With PET-OMAD-S (machine-learned potential), we obtain for orthorhombic ordered Sc0.75In0.25N in Pmmn, #59 a cell volume (16 atoms) of 184.0 Å³ and a volume per atom of 11.50 Å³.

With HSE06 hybrid DFT, we obtain for PtGaAl2 in Cmcm a cell volume of 263.6 Å³ and a number of atoms in the cell of 16.

Calculations on triclinic Cu4GeZn in P-1, #2 with DFT (PBEsol) (remark: doubtful: it relaxed to a cell whose proportions differ from the given one's by over 8%) yield a unit cell volume (6 atoms) of 74.71 Å³.

With PET-OMAD-S (machine-learned potential), we obtain for tetragonal Au2In4Sn in I4mm, #107 a volume of the conventional unit cell of 317.8 Å³ and a number of atoms in the cell of 14.

Calculations on rhombohedral Ga4NPSb2 in R3m, #160 with DFT (PBEsol) yield a unit cell volume (hexagonal axes) of 523.7 Å³, a number of formula units Z of 3 and a volume per atom of 21.82 Å³.

Calculations on Ba2NiWO6 in Fm-3m with MACE-MPA-0 (machine-learned potential) yield a volume of the conventional unit cell of 552.2 Å³ and a number of formula units Z of 4.

With r2SCAN+D3(BJ), we obtain for cubic Cl6InLiRb2 in Fm-3m, #225 a unit cell volume of 1024 Å³ and a number of formula units Z of 4.

With vdW-DF, we obtain for cubic ordered Ta0.5Nb0.5W in F-43m, #216 a unit-cell volume (16 atoms) of 278.3 Å³.

Calculations on La2TeS2 in Fddd with HSE06 hybrid DFT yield a conventional cell volume (80 atoms) of 2778 Å³ and a volume per atom of 34.72 Å³.

Calculations on monoclinic AgCuGdI5 in P2_1, #4 with r2SCAN meta-GGA yield a unit cell volume of 590.9 Å³ and a number of formula units Z of 2.

Calculations on tetragonal ordered Sn0.5Ge1.5Pb3 in I-4m2, #119 with PET-MAD-S 1.6 (machine-learned potential) yield a volume of the conventional unit cell (20 atoms) of 703.3 Å³.

Calculations on rhombohedral LuMoN3 in R3c, #161 with DFT (PBEsol) yield a volume of the unit cell (hexagonal axes, Z = 6) of 357.0 Å³.

With r2SCAN meta-GGA, we obtain for monoclinic MnTaTi4 in C2/m, #12 a conventional cell volume (12 atoms) of 190.6 Å³.

Calculations on monoclinic O4SnZr in P2_1, #4 with DFT (PBE) yield a cell volume of 338.9 Å³, a number of atoms in the cell of 12 and a volume per atom of 28.24 Å³.

Calculations on tetragonal GaIn7Sb8 in P-4m2, #115 with DFT-LDA yield a unit cell volume of 528.1 Å³ and a number of formula units Z of 1.

Calculations on tetragonal Cl5Cs2Pd in P4/mmm, #123 with r2SCAN+rVV10 yield a conventional cell volume (8 atoms) of 255.0 Å³.

With r2SCAN meta-GGA, we obtain for tetragonal Ca2NbO6Sc in P4/mmm, #123 a volume of the conventional unit cell (Z = 1) of 129.2 Å³.

Calculations on orthorhombic InSbSe3 in Cmc2_1, #36 with r2SCAN+D3(BJ) yield a unit cell volume of 533.6 Å³, a number of formula units Z of 4 and a volume per atom of 26.68 Å³.

With r2SCAN meta-GGA, we obtain for tetragonal Bi4Mg2Pd4TiZr in I-4, #82 a volume of the conventional unit cell of 532.0 Å³ and a number of formula units Z of 2.

Calculations on tetragonal CdHg2MgSe4 in I-42m, #121 with DFT (PBEsol) yield a unit cell volume (16 atoms) of 449.0 Å³ and a volume per atom of 28.06 Å³.

With r2SCAN+D3(BJ), we obtain for monoclinic C10H10F4N2Zn in P2_1/c, #14 a volume of the conventional unit cell (108 atoms) of 1015 Å³.

With r2SCAN meta-GGA, we obtain for chalcopyrite As2MgSn a unit cell volume (Z = 4) of 442.1 Å³.

With DFT (PBEsol), we obtain for alpha-CTa2 a unit cell volume (Z = 1) of 40.89 Å³ and a volume per atom of 13.63 Å³.

With r2SCAN+rVV10, we obtain for monoclinic NSn2Sr2 in P2_1/m, #11 a cell volume V of 272.4 Å³ and a number of atoms in the cell of 10.